Computed values

| Formula | Symmetry | System | Method | Result |
|---|---|---|---|---|
| Cs2BaSrBi2 | P4/nmm | - | r2SCAN+rVV10 | theoretical density 4.90 g/cc; E_compound − E_competing phases 26 meV/atom; E_coh 2.70 eV/atom |
| Lu2PdSe4 | P21/c | no spin | r2SCAN+rVV10 | theoretical density 8.39 g/cc; E_coh 5.00 eV/atom |